| crystal | symmetry | functional | remark | result |
|---|---|---|---|---|
| TiHfO$_{4}$ | Cmmm | r2SCAN+D3(BJ)-ATM | - | unit-cell volume (12 atoms) 137.0 Å³ |
| LiTaS$_{2}$ | P6$_{3}$/mmc | PBEsol | - | unit-cell volume (Z = 2) 146.1 Å³ |
| PdCu$_{8}$Ba$_{7}$Si$_{16}$O$_{48}$ | Cm | HSE06 | - | unit-cell volume 2226 Å³; number of formula units Z 2; volume per atom 13.91 Å³ |
| Be$_{2}$Cl$_{3}$I | Cm | r2SCAN+D3(BJ) | - | unit-cell volume (12 atoms) 313.0 Å³ |
| Ta$_{3}$InN$_{6}$ | Cmcm | r2SCAN | - | unit-cell volume 534.4 Å³; number of atoms in the cell 40; volume per atom 13.36 Å³ |
| InAu$_{2}$Hf$_{2}$ | P4$_{2}$/mnm | r2SCAN | - | unit-cell volume (Z = 4) 397.6 Å³ |
| YPtZn2 | Cmcm | r2SCAN | - | unit-cell volume (Z = 4) 290.7 Å³ |
| Ag$_{3}$LuBr$_{6}$ | C2/c | r2SCAN+rVV10 | - | unit-cell volume 1130 Å³; number of formula units Z 4; volume per atom 28.26 Å³ |
| SrCO3 | C2/m | r2SCAN+D3(BJ) | - | unit-cell volume 267.1 Å³; number of formula units Z 4; volume per atom 13.36 Å³ |
| CsRbIn2BrCl5 | Imm2 | PBEsol | - | unit-cell volume 656.3 Å³; number of atoms in the cell 20; volume per atom 32.81 Å³ |
| AlInCuTe$_{4}$ | C222$_{1}$ | r2SCAN+rVV10 | - | unit-cell volume (112 atoms) 3518 Å³ |
| cubic K2SiH6 | Fm-3m | LDA | - | unit-cell volume 419.7 Å³; number of atoms in the cell 36 |
| Cd$_{13}$Sb$_{10}$ | P1 | r2SCAN+rVV10 | - | unit-cell volume (Z = 1) 648.1 Å³; volume per atom 28.18 Å³ |
| Hf$_{3}$Ge$_{2}$ | P4/mbm | r2SCAN | - | unit-cell volume (Z = 2) 187.5 Å³ |
| Fe4CoAl5 | P4/mmm | r2SCAN | - | unit-cell volume 123.1 Å³; number of formula units Z 1 |
| Sc$_{2}$Sr$_{2}$O$_{5}$ | C2/m | r2SCAN | - | unit-cell volume (18 atoms) 265.4 Å³ |
| Ba2CrNbSO5 | I4mm | r2SCAN | not the ground state | unit-cell volume (Z = 2) 295.3 Å³; volume per atom 14.77 Å³ |
| MgPdTe4 | P21/c | SevenNet-0 (machine-learned potential) | - | unit-cell volume (Z = 2) 324.7 Å³; volume per atom 27.05 Å³ |
| Sn$_{3}$Au$_{2}$Sr$_{2}$ | Cmcm | r2SCAN | - | unit-cell volume 761.6 Å³; number of formula units Z 4 |
| TaZr$_{4}$ | P$\bar{1}$ | vdW-DF3-opt1 | - | unit-cell volume (5 atoms) 106.0 Å³ |
| CuInBr4 | P2/m | PET-OMAD-S+D3(BJ) (machine-learned potential) | - | unit-cell volume 145.5 Å³; number of atoms in the cell 6 |
| In$_{2}$Cu$_{2}$PbMg$_{2}$ | C2/m | PET-OMat-S (machine-learned potential) | - | unit-cell volume (Z = 4) 598.9 Å³ |
| AsPTe$_{3}$ | Cm | r2SCAN+D3(BJ) | - | unit-cell volume (Z = 4) 565.2 Å³ |
| glaserite-type V$_{2}$ScK$_{3}$O$_{8}$ | - | r2SCAN | - | unit-cell volume (14 atoms) 212.9 Å³ |
| CdSn2Te3 | P-3m1 | PBE | - | unit-cell volume 187.4 Å³; number of formula units Z 1 |
| SnK$_{2}$Si$_{6}$O$_{15}$ | P$\bar{1}$ | r2SCAN | - | unit-cell volume 326.4 Å³; number of atoms in the cell 24; volume per atom 13.60 Å³ |
| Ge$_{2}$SSe | R$\bar{3}$m | PBEsol | - | unit-cell volume (hexagonal axes) 242.9 Å³; number of atoms in the cell 12; volume per atom 20.24 Å³ |
| SiTa | P6$_{3}$/mmc | optB86b-vdW | - | unit-cell volume (4 atoms) 63.65 Å³ |
| Sn$_{2}$Ni$_{2}$SrBa | Cm | r2SCAN | - | unit-cell volume 318.4 Å³; number of formula units Z 2 |
| BaTaNb3O6 | I4/mmm | PBEsol | - | unit-cell volume (Z = 4) 566.3 Å³ |
| NbInO$_{4}$ | Pnc2 | SevenNet-l3i5 (machine-learned potential) | - | unit-cell volume 152.3 Å³; number of atoms in the cell 12; volume per atom 12.69 Å³ |
| Fe$_{2}$Bi$_{3}$ScO$_{9}$ | C2/m | PBEsol | - | unit-cell volume (30 atoms) 358.6 Å³ |